C5Re2W4 in #160 was studied in r2SCAN meta-GGA, where its average volume per atom equals 11 Å^3/atom.